DFT results

| formula | symmetry | method | remark | result |
|---|---|---|---|---|
| Bi12FeTa3O28 | P1 | r2SCAN | - | conventional cell volume 644.2 Å³; number of atoms in the cell 44 |
| Pb2Si2Ge3C | Fmm2 | PBEsol | - | unit cell volume 715.4 Å³; number of formula units Z 4 |
| SrZnBiH | P3m1 | PET-OMat-S (machine-learned potential) | - | volume of the conventional unit cell 92.25 Å³; number of atoms in the cell 4 |
| B6O13Pb4 | I-43m | HSE06 | - | unit cell volume (46 atoms) 540.5 Å³ |
| Ca2FeO3 | P-3m1 | N12 | - | unit cell volume (Z = 1) 71.18 Å³ |
| O3ScY | R3c | r2SCAN | - | unit cell volume (hexagonal axes, Z = 6) 384.9 Å³ |
| CoCuSi2 | Pmn21 | MACE-MPA-0 (machine-learned potential) | - | volume of the conventional unit cell 99.64 Å³; number of formula units Z 2 |
| MnCu2Ga3 | P4/mmm | r2SCAN | doubtful | unit cell volume 81.20 Å³; number of atoms in the cell 6 |
| CsBe4Bi3 | P4/mmm | LDA | - | unit-cell volume (8 atoms) 186.5 Å³ |
| AsBa2S6Ta | R-3 | PET-OMat-S (machine-learned potential) | - | cell volume (hexagonal axes) 726.9 Å³; number of formula units Z 3 |
| Au | P63/mmc | r2SCAN+rVV10 | - | unit-cell volume (42 atoms) 784.6 Å³ |
| Ag2CuFeO4 | P2/m | r2SCAN | - | volume of the unit cell (Z = 1) 94.21 Å³ |